Simulation summary

Within r2SCAN, ullmannite-type PdSbS is found to have an electron–phonon coupling constant λ of 0.28, a proportion of the total e-ph coupling strength λ carried by the three lowest-lying branches of 11 %, a SC transition temperature (Tc) of 0.00 K, an anisotropic superconducting transition temperature of 0.00 K, a renormalized Sommerfeld coefficient γ0(1 + λep) of 3.0 mJ/(K² mol of formula units) and a N_↑(EF) + N_↓(EF) of 0.33 per eV per atom.
A substitutional N impurity at the O site in rhombohedral bismuth indium oxide Bi₃InO₆ (R3̄, rhombohedral) (18f site at (0.06, 0.2, 0.39), most favorable growth conditions for the defect) was studied in r2SCAN with HSE06 band edges (remark: further charges may be stable), where its midgap formation energy equals 2.55 eV.
Within r2SCAN, SrZrTeO6 (P-31c) (at 600 K) is found to have a median free path of the heat carriers of 11 nm, a median group speed of heat-conducting phonon modes of 2.4 km s⁻¹ and a median τph (heat carriers) of 4.2 ps.
Within PET-MAD-S 1.6 (machine-learned potential), tetragonal AgBaSeF (P4/nmm, tetragonal) is found to have a volume of 23 A^3/atom.
tetragonal lanthanum rhodium antimonide La₅Rh₂Sb (I4/mcm, tetragonal) was studied in r2SCAN, where its volume equals 29 A^3/atom.
Within r2SCAN with HSE06 band edges, a substitutional Yb impurity at the Mg site in rhombohedral Mg₂SeS (R3̄m, rhombohedral) is found to have a donor level (+/0) above Ev of 1.27 eV and a donor ionization energy (+/0) of 1.62 eV.
tetragonal calcium iridium palladium germanide CaIrPdGe₂ (I4̄m2, tetragonal) was studied in r2SCAN, where its Ca 3d contribution to N(EF) in states per eV per Ca atom equals 0.32, its Ir 5d contribution to N(EF) in states per eV per Ir atom equals 0.87, its Pd 4d contribution to N(EF) in states per eV per Pd atom equals 0.46, its Ge 4s contribution to N(EF) in states per eV per Ge atom equals 0.034 and its Ge 4p contribution to N(EF) in states per eV per Ge atom equals 0.39.
Within Boltzmann equation in r2SCAN+U, Ni18MnO20 (I4/mmm) (remark: without scattering by spins) is found to have a mean phonon thermal conductivity κph at 300 K calculated using r2SCAN with a Hubbard U correction of 18.7 W/(m K).